First-principles data

We ran r²SCAN+rVV10 on BaPo (space group Fm-3m) and found that its bulk over shear modulus is 1.73, its longitudinal sound speed is 2.87 km/s, its transverse sound speed is 1.64 km/s, its mean sound speed is 1.82 km/s, its Debye temperature is 152 K and its minimum lattice thermal conductivity is 0.27 W/(m K).